{"compound": "Ca2Rh3Ir", "space_group": "R-3m", "method": "DFT-r2SCAN", "cohesive energy with SOC [eV per atom]": 4.86}
{"compound": "K2HfCl6", "space_group": "P21/c", "method": "r2SCAN+rVV10", "cohesive energy with SOC [eV per atom]": 4.08}
{"compound": "CaHfO3 (calcium hafnium oxide)", "space_group": "P4/mbm", "method": "DFT-r2SCAN", "cohesive energy with SOC [eV per atom]": 6.91}
{"compound": "Rb2KOsO4", "space_group": "I4/mmm", "method": "DFT-r2SCAN", "cohesive energy with SOC [eV per atom]": 4.20}
{"compound": "ZnHf(SO4)3", "space_group": "R3c", "method": "DFT-r2SCAN", "cohesive energy with SOC [eV per atom]": 4.86}
{"compound": "ScHfNiRu", "space_group": "F-43m", "method": "DFT-r2SCAN", "cohesive energy with SOC [eV per atom]": 5.77}
{"compound": "Rb2PtF8", "space_group": "C2/m", "method": "DFT-r2SCAN", "cohesive energy with SOC [eV per atom]": 3.20}
{"compound": "double perovskite Ca2AlTaO6", "method": "DFT-r2SCAN", "cohesive energy with SOC [eV per atom]": 6.60}
{"compound": "K3OsO4(OH)2", "space_group": "P2_1/m", "method": "DFT-r2SCAN", "cohesive energy with SOC [eV per atom]": 4.16}
{"compound": "OsC6N4H8Cl4", "space_group": "P-1", "method": "r2SCAN+rVV10", "cohesive energy with SOC [eV per atom]": 4.46}
{"compound": "Li3Rh2IrO6", "space_group": "C2/m", "method": "DFT-r2SCAN", "cohesive energy with SOC [eV per atom]": 4.58}
{"compound": "K2W2O7 (dipotassium ditungstate)", "space_group": "P2_1/c", "method": "DFT-r2SCAN", "cohesive energy with SOC [eV per atom]": 5.73}
{"compound": "Hf2(PO4)2(SO4)", "space_group": "Cc", "method": "DFT-r2SCAN", "cohesive energy with SOC [eV per atom]": 6.02}